Calculated properties

Au2 Ba6 I3 Tl1 (space group No. 12) by r2SCAN+rVV10 -> mean net atomic charge of Ba from Bader analysis 1.25 e, mean net atomic charge of Au from Bader analysis -1.60 e, mean net atomic charge of Tl from Bader analysis -1.66 e, mean net atomic charge of I from Bader analysis -0.87 e
Cd1 Cs1 Dy1 Te3 (space group No. 63) by r2SCAN+rVV10 -> mean net atomic charge of Cs from Bader analysis 0.78 e, mean net atomic charge of Dy from Bader analysis 1.80 e, mean net atomic charge of Cd from Bader analysis 0.48 e, mean net atomic charge of Te from Bader analysis -1.02 e
As1 Cl6 Cu1 Rb1 (space group No. 5) by r2SCAN+U+rVV10 -> mean net atomic charge of Rb from Bader analysis 0.89 e, mean net atomic charge of Cu from Bader analysis 1.06 e, mean net atomic charge of As from Bader analysis 1.39 e, mean net atomic charge of Cl from Bader analysis -0.55 e
Ni4 Pt1 (space group No. 87) by r²SCAN -> mean net atomic charge of Ni from Bader analysis 0.17 e, mean net atomic charge of Pt from Bader analysis -0.68 e
Cs1 Cu1 O2 (space group No. 63) by r²SCAN -> mean net atomic charge of Cs from Bader analysis 0.87 e, mean net atomic charge of Cu from Bader analysis 1.21 e, mean net atomic charge of O from Bader analysis -1.04 e
Al1 Ga4 Mg1 (space group No. 12) by r²SCAN -> mean net atomic charge of Mg from Bader analysis 1.57 e, mean net atomic charge of Ga from Bader analysis -0.55 e, mean net atomic charge of Al from Bader analysis 0.64 e
Co2Al3 (space group I4/mmm) by r²SCAN -> mean net atomic charge of Co from Bader analysis -2.43 e, mean net atomic charge of Al from Bader analysis 1.62 e
Br6 Cd1 Cs2 Mn1 (space group No. 166) by r2SCAN+U+rVV10 -> mean net atomic charge of Cs from Bader analysis 0.86 e, mean net atomic charge of Cd from Bader analysis 1.08 e, mean net atomic charge of Mn from Bader analysis 1.36 e, mean net atomic charge of Br from Bader analysis -0.69 e
Se6 Sr1 Y5 (space group No. 12) by r2SCAN+rVV10 -> mean net atomic charge of Sr from Bader analysis 1.36 e, mean net atomic charge of Y from Bader analysis 1.70 e, mean net atomic charge of Se from Bader analysis -1.65 e
Mn1 Ni1 P6 (space group No. 12) by r²SCAN -> mean net atomic charge of Mn from Bader analysis 0.64 e, mean net atomic charge of Ni from Bader analysis 0.19 e, mean net atomic charge of P from Bader analysis -0.14 e
Na1 Pb1 Rb1 Se2 (space group No. 12) by r2SCAN+rVV10 -> mean net atomic charge of Rb from Bader analysis 0.81 e, mean net atomic charge of Na from Bader analysis 0.81 e, mean net atomic charge of Pb from Bader analysis 0.82 e, mean net atomic charge of Se from Bader analysis -1.22 e
Ag3 Mg3 Sn1 (space group No. 176) by r²SCAN -> mean net atomic charge of Mg from Bader analysis 1.52 e, mean net atomic charge of Ag from Bader analysis -0.81 e, mean net atomic charge of Sn from Bader analysis -2.12 e
As2 Eu1 Zn2 (space group No. 164) by r²SCAN -> mean net atomic charge of Eu from Bader analysis 1.37 e, mean net atomic charge of Zn from Bader analysis 0.54 e, mean net atomic charge of As from Bader analysis -1.23 e
Cu6 La5 (space group No. 65) by r²SCAN -> mean net atomic charge of La from Bader analysis 1.13 e, mean net atomic charge of Cu from Bader analysis -0.95 e
La4 Si1 Te3 (space group No. 13) by r2SCAN+rVV10 -> mean net atomic charge of La from Bader analysis 1.53 e, mean net atomic charge of Si from Bader analysis -1.99 e, mean net atomic charge of Te from Bader analysis -1.38 e
Ag2HgSeI2 (space group Cmc21) by r2SCAN+rVV10 -> mean net atomic charge of Ag from Bader analysis 0.34 e, mean net atomic charge of Hg from Bader analysis 0.42 e, mean net atomic charge of Se from Bader analysis -0.33 e, mean net atomic charge of I from Bader analysis -0.38 e